{"formula": "2H-WS2", "sg": "P63/mmc", "case": "Ta on W's site next to a vacancy of W", "xc": "r2SCAN", "E_bind ((Ta_W–v_W) (q = -1) formed from Ta_W (q = -1) + v_W (q = 0), > 0 is attractive) [eV]": 0.27, "E_bind ((Ta_W–v_W) (q = -2) formed from Ta_W (q = -1) + v_W (q = -1), > 0 is attractive) [eV]": -0.15}